First-principles data

formula & space group & theory & mean ε2 over 800–2500 nm (interband only, no Drude term) \\
\hline
LaCu3Al2 & Cmcm & DFT (r2SCAN) & 37 \\
Er$_{2}$Ni$_{12}$As$_{7}$ & P$\bar{6}$ & DFT (r2SCAN) & 40 \\
VB & Pnma & DFT (r2SCAN) & 42 \\
Zr$_{2}$FeCo & P4/mmm & DFT (r2SCAN) & 18 \\
Ca$_{2}$Pt$_{5}$Au$_{5}$ & Pmmm & DFT (r2SCAN) & 33 \\
YPd3Al9 & R32 & DFT (r2SCAN) & 19 \\
MgPt6Ga8 & R-3 & DFT (r2SCAN) & 21 \\
Sc$_{3}$NiPt$_{2}$In$_{3}$ & P$\bar{6}$2m & DFT (r2SCAN) & 26 \\
CaRh$_{6}$In$_{5}$ & Cmmm & DFT (r2SCAN) & 28 \\
La$_{2}$MgRu$_{2}$ & C2/c & DFT (r2SCAN) & 33 \\
CsPd$_{2}$Bi & Pmmn & r2SCAN+rVV10 & 7.2 \\
ScTaNb$_{2}$C$_{4}$ & P2/m & DFT (r2SCAN) & 17 \\
La$_{2}$YZrO & P4/mmm & r2SCAN+rVV10 & 47 \\
Ca$_{3}$Cu$_{2}$Sn$_{4}$ & C2/m & DFT (r2SCAN) & 15 \\
RbPtGe$_{2}$ & Cmcm & DFT (r2SCAN) & 18 \\
BaSr$_{3}$Pt$_{8}$ & R3m & DFT (r2SCAN) & 25 \\